{"formula": "La2Pd4Al3Ge", "sg": "P-4m2", "xc": "DFT-r2SCAN", "dNN(Pd–Al) [Å]": 2.52, "dNN(Pd–Ge) [Å]": 2.56, "dNN(La–Al) [Å]": 3.32}
{"formula": "Zr3Zn4Al2", "sg": "C2/m", "xc": "DFT-r2SCAN", "C11 [GPa]": 243, "C12 [GPa]": 63.7, "C13 [GPa]": 39.6, "C22 [GPa]": 233, "C23 [GPa]": 63.3, "C33 [GPa]": 237}
{"formula": "GeSe (001) [Pnma]/La2Zr2O7 (110) [Fd-3m] heterojunction", "xc": "r2SCAN+rVV10 with HSE06 band edges", "hole barrier from the film into the substrate [eV]": 3.25, "electron barrier from the substrate into the film [eV]": -0.96}
{"formula": "ordered Rb0.5Na0.5ZnP", "sg": "P-3m1", "xc": "r2SCAN shifted to the HSE06 gap", "n(E ⊥ c) at 589 nm": 3.31, "refractive index n in the crystallographic c direction at λ = 589 nm": 2.54}
{"formula": "Te", "sg": "P63mc", "xc": "r2SCAN + SOC", "spin-orbit-induced spin splitting in the valence band [meV]": 50, "α (VB spin splitting) [eV Å]": 0.88, "conduction-band spin splitting [meV]": 16}
{"formula": "Li2SrP2O7", "sg": "R32", "xc": "DFT-HSE06", "computed smallest direct gap [eV]": 6.86, "computed band gap with SOC [eV]": 6.82}
{"formula": "SrAuCuSi2", "sg": "I-4m2", "case": "uniaxial strain ε = +1.6% along [001]", "xc": "DFT-PBEsol", "min. optical phonon freq. at Γ (imag. as negative) [1/cm]": 77.06}
{"formula": "MgCu5Zn7", "sg": "Imm2", "xc": "DFT-r2SCAN", "product of resistivity and electron mean free path along the least favourable axis [×10⁻¹⁶ Ω m²]": 16.1}
{"formula": "Ta2NbIr3", "sg": "Imma", "xc": "DFT-r2SCAN", "ε2 at 0.5 eV excluding the intraband (Drude) term": 81, "ε2 at 0.75 eV excluding the intraband (Drude) term": 56, "ε2 at 1 eV excluding the intraband (Drude) term": 39, "ε2 at 1.25 eV excluding the intraband (Drude) term": 33, "ε2 at 1.5 eV excluding the intraband (Drude) term": 30, "ε2 at 2 eV excluding the intraband (Drude) term": 22}
{"formula": "Co3Pt4Cu", "sg": "P4/mmm", "xc": "HSE03", "magnetization M [Bohr magnetons per atom]": 1.0}
{"formula": "BT4", "sg": "Pmmn", "xc": "DFT-r2SCAN", "mass per unit volume [g/cm3]": 4.50, "energy relative to competing phases [meV per atom]": 9, "cohesive energy (E_coh) [eV atom⁻¹]": 6.67, "experiment": "density 4.6 g/cm³ (given as specific gravity)"}
{"formula": "TiSn2PtSe8", "sg": "Cm", "xc": "rev-vdW-DF2", "cell volume per atom [Å³ per atom]": 24}